Simulation summary

formula, symmetry, functional, N(EF) [per eV per atom]
HgO4Os, No. 15, r2SCAN+rVV10, 0.39
BaCuSe4Te2, No. 121, r2SCAN+rVV10, 0.41
Ti4InC2Sb, P-6m2, r²SCAN, 0.36
Nb2Ta8Zr, No. 12, r²SCAN, 1.40
ordered La2Ge0.5Si0.5Se, No. 74, r2SCAN+rVV10, 0.15
antiperovskite Mn3NRh, No. 221, r²SCAN, 0.39
FeHf6Si2, No. 189, r²SCAN, 0.76
CdP15, No. 2, r2SCAN+rVV10, 0.28
Al3PdSn2Y3, No. 189, r²SCAN, 0.43
ditantalum boride, No. 140, r²SCAN, 0.44
Mn5Fe5Ga2, C2/m, r²SCAN, 0.52
trinickel boride, No. 63, r²SCAN, 0.62
Nb2Rh4Zn3, C2/m, r²SCAN, 0.38
Mg2Y3Zn2, No. 12, r²SCAN, 0.81
Ga2MgSrZn2, No. 164, r²SCAN, 0.31
Mg3InGa4, Pmma, r²SCAN, 0.38